Calculated properties

* orthorhombic SrGa₄Se₇ (Pmn2₁): r2SCAN+rVV10 effective mass of electrons 0.43 m₀
* monoclinic MgZnCd₂S₂Se₂ (Pm): SCAN+rVV10 effective mass of electrons 0.16 m₀
* AgCuIn2Te4 (I-42m): DFT (r2SCAN) (remark: doubtful: the gap is so narrow that the bands may be inverted) effective mass of electrons 0.03 m₀
* monoclinic C₅H₁₀ErNO₈ (P2₁): r2SCAN+rVV10 effective mass of electrons 7.80 m₀
* rhombohedral Al₇S₁₀ (R32): DFT (r2SCAN) effective mass of electrons 0.95 m₀
* Cd2PdF8 (C2/m): DFT (r2SCAN) effective mass of electrons 6.00 m₀
* orthorhombic CaPb₃S₄ (Cmmm): r2SCAN+rVV10 effective mass of electrons 0.20 m₀
* orthorhombic TbBO₃ (Ama2): DFT (r2SCAN) effective mass of electrons 0.54 m₀
* monoclinic MnGa₂Br₂Cl₆ (C2/m): r2SCAN+U+rVV10 effective mass of electrons 0.60 m₀
* monoclinic Sr₆AsP₂At₃ (C2/m), -2% axial strain in the [100] direction: DFT (r2SCAN) (remark: doubtful) effective mass of electrons 0.45 m₀
* monoclinic CsRb₃Bi₂O₅ (Cm): DFT (r2SCAN) effective mass of electrons 1.40 m₀
* Li8PoTe3 (Pm-3m): DFT (r2SCAN) effective mass of electrons 0.34 m₀